According to r2SCAN, PdK₂Cl₄ (P4/mmm) has a min. optical phonon freq. at Γ (imag. as negative) of 87.69 cm⁻¹, a mean coefficient of linear thermal expansion at room temperature of 39.84 10⁻⁶/K, a basal-plane linear expansion coefficient α⊥ at room temperature of 31.68 10⁻⁶/K, a CTE ∥ c at room temperature of 56.17 10⁻⁶/K, a mode-averaged Grüneisen parameter at room temperature of 1.360 and a heat capacity Cp at room temperature of 173.39 J/(mol K). According to r2SCAN, InAg₂Sm (Fm3̄m) has a lattice vibrational entropy at 50 K of 38.0 J/(mol K), a lattice vibrational entropy at 100 K of 88.8 J/(mol K), a lattice vibrational entropy at 200 K of 152.4 J/(mol K), a lattice vibrational entropy at 298 K of 191.2 J/(mol K), a lattice vibrational entropy at 600 K of 260.0 J/(mol K) and a lattice vibrational entropy at 1000 K of 311.2 J/(mol K). According to r2SCAN, FeMn₃Ti₄ (P4/mmm) has a convex hull distance ΔE_hull of 5 meV atom⁻¹, a cohesive energy of 4.28 eV/atom, a DOS(EF) of 0.74 per eV per atom, a bare linear specific-heat coefficient γb of 14.08 mJ/(mol K²) and a theoretical density of 6.32 g/cm^3. At the r2SCAN+U+rVV10 level, VCeCl₆ (C2/m) shows a convex hull distance ΔE_hull of 103 meV atom⁻¹, a DOS(EF) of 0.80 per eV per atom, a bare linear specific-heat coefficient γb of 15.04 mJ/(mol K²) and a theoretical density of 3.20 g/cm^3. At the PBEsol+DMFT level, Ti₄Si₃Pt (Cmmm) shows a Sommerfeld coefficient of 16.208 mJ/(mol K²). According to PBEsol+DMFT, Ti2Au4Ni2B (I4/mmm) has a Sommerfeld coefficient of 43.794 mJ/(mol K²). At the r2SCAN level, La3Ir4Ga7 (C2/m) shows a convex hull distance ΔE_hull of 94 meV atom⁻¹, a cohesive energy of 5.03 eV/atom, a DOS(EF) of 0.47 per eV per atom, a bare linear specific-heat coefficient γb of 15.5 mJ/(mol K²), a theoretical density of 10.25 g/cm^3 and a ΔHf (incl. SOC) of -0.728 eV/atom. According to r2SCAN, Zr2V4Zn3N3 (C2/c) has a convex hull distance ΔE_hull of 14 meV atom⁻¹, a cohesive energy of 5.05 eV/atom, a DOS(EF) of 0.46 per eV per atom, a bare linear specific-heat coefficient γb of 13.1 mJ/(mol K²) and a theoretical density of 6.91 g/cm^3.